Computed values

formula; space group; theory; result
Cr2Se3S; P3m1; r2SCAN+rVV10; "shear modulus 20.8 GPa; Young's modulus 53.0 GPa; Poisson ratio 0.27; density 5.30 g/cm³; hydrostatic bulk modulus 30.3 GPa; universal anisotropy index 5.3"
CaNb3O8; Cm; r²SCAN; shear modulus 38 GPa